First-principles data

MACE-MPA-0 (machine-learned potential) run on orthorhombic PdSiP2 [#46] finished: unit cell volume = 591.9 Å³, number of atoms in the cell = 32
r2SCAN+rVV10 run on hexagonal NbBS [#194] finished: volume of the conventional unit cell = 168.4 Å³, number of formula units Z = 4